{"formula": "FeInMn2", "sg": "F-43m, No. 216", "xc": "DFT-PBEsol", "remark": "not the ground state", "unit cell volume [Å³]": 217.0, "number of formula units Z": 4}